First-principles data

GaPTeS3 (No. 1) was studied in r2SCAN+rVV10, where its electrons per atom (filled shells, Ga 4s) equals 1.0, its band centre from the valence band top (filled shells, Ga 4s) equals -7.69 eV, its electrons per atom (filled shells, Ga 4p) equals 1.8, its electrons per atom (filled shells, P 3p) equals 2.9, its electrons per atom (filled shells, Te 5s) equals 1.8 and its band centre from the valence band top (filled shells, Te 5s) equals -10.34 eV. TaV2Pt (No. 40) was studied in DFT (r2SCAN), where its magnetic moment equals 0.00 μB/atom. Within DFT (r2SCAN), the Au2Bi/6H-SiC(000-1) interface is found to have an interface energy of 1.30 J/m². Within DFT (r2SCAN), elpasolite Cs2AgScBr6 is found to have a r2SCAN gap without the coupling of 3.19 eV.